Simulation summary

Q: What does r2SCAN meta-GGA give for perovskite BiInO3 (Pna21) (T/K = 300)?
A: The median mean free path Λ of thermal energy carriers is 50 nm, the median group velocity of heat-carrying phonons is 2.2 km s⁻¹ and the median τ of heat-carrying phonons is 17 ps.

Q: What does r2SCAN meta-GGA give for Ba2SrIn2O6 (I4/mmm) (T/K = 300)?
A: The median mean free path Λ of thermal energy carriers is 7.1 nm, the median group velocity of heat-carrying phonons is 2.5 km s⁻¹ and the median τ of heat-carrying phonons is 3.8 ps.